Simulation summary

NaInSn2 (P212121) / r²SCAN / net moment 0.00 μB per formula unit
In4C4PH12ClF12 (Cm) / r²SCAN / net moment 0.00 μB per formula unit
Ga7AlO12 (P-1) / r²SCANh / net moment 0.00 μB per formula unit
YMnW2O8 (P-1) / r²SCAN+U / net moment 0.00 μB per formula unit
TiCo3 (I4/mmm) / r²SCAN (remark: doubtful) / net moment 3.68 μB per formula unit
Sr4MnO5 (Pmn21) / r²SCAN / net moment 0.00 μB per formula unit
ZrNi4Sn (F-43m) / r²SCAN / net moment 0.64 μB per formula unit
Sn4SbTe3 (I4/mmm) / r²SCAN+rVV10 / net moment 0.00 μB per formula unit
Li4FeRuO6 (C2) / r²SCAN+U / net moment 0.00 μB per formula unit
Mn3Cu2TeO8 (R-3m) / r²SCAN (remark: another spin order may be lower) / net moment 12.96 μB per formula unit
sillimanite (Al2SiO5) / r²SCAN+rVV10 / net moment 0.00 μB per formula unit
Ba35ZnO36 (P3m1) / r²SCAN0 / net moment 0.00 μB per formula unit
thortveitite-type Mn2P2O7 (C2/m) / HSE03 (remark: other calculations of this phase find no net moment) / net moment 10.00 μB per formula unit
Ba2GdNbO6 (I4/m) / PBEsol / net moment 7.0 μB per formula unit
Al4HfS8 (P2/m) / r²SCAN+D4 / net moment 0.00 μB per formula unit
CuSc4N3 (P63/mmc) / r²SCAN / net moment 1.19 μB per formula unit